First-principles data

At the GGA-PBE level, hcp Mg (space group P63/mmc) shows a conventional cell volume (2 atoms) of 45.89 Å³ and a volume per atom of 22.95 Å³.
At the PET-OMat-S (machine-learned potential) level, Cd3Cu3P4 (space group P-42m) shows a conventional cell volume of 196.8 Å³ and a number of atoms in the cell of 10.
At the r²SCAN level, ZrNbN (space group P4/nmm) shows a conventional cell volume of 86.76 Å³ and a number of atoms in the cell of 6.
At the CHGNet 0.3.0 (machine-learned potential) level, PdPt<sub>2</sub>Si<sub>4</sub> (space group R-3m) shows a conventional cell volume (hexagonal axes, Z = 3) of 333.6 Å³.
At the PET-OMat-S (machine-learned potential) level, perovskite-type rubidium niobate (space group Amm2) shows a conventional cell volume of 147.0 Å³ and a number of atoms in the cell of 10.
At the GGA-PBEsol level, V<sub>6</sub>As<sub>5</sub>P (space group P-62m) shows a conventional cell volume (Z = 1) of 172.4 Å³.
According to r2SCAN+U, weberite-type Ba<sub>2</sub>U<sub>2</sub>O<sub>7</sub> has a conventional cell volume (Z = 4) of 763.4 Å³.
At the r²SCAN level, bcc vanadium shows a conventional cell volume (2 atoms) of 26.97 Å³.
At the GGA-PBEsol level, Cu<sub>2</sub>ZnIn<sub>2</sub>Se<sub>5</sub> (space group Cm) shows a conventional cell volume (Z = 2) of 474.8 Å³.
According to r2SCANh, CaMgSn<sub>2</sub>P<sub>4</sub> (space group I-4) has a conventional cell volume of 428.5 Å³, a number of formula units Z of 2 and a volume per atom of 26.78 Å³.
At the r²SCAN level, Sc4Ag2CuAl (space group R-3m) shows a conventional cell volume (hexagonal axes, 24 atoms) of 459.7 Å³ and a volume per atom of 19.15 Å³.
According to GGA-PBEsol, GaAlSb<sub>2</sub> (space group P3m1) has a conventional cell volume (4 atoms) of 115.5 Å³.